MgZrO3 in R-3
functional: r²SCAN
Pugh's ratio B/G: 2.02
longitudinal sound velocity: 7.43 km/s
transverse sound velocity: 4.06 km/s
Debye sound velocity v_D: 4.53 km/s
Debye temperature: 595 K
minimum lattice thermal conductivity κ_min: 1.7 W/m-K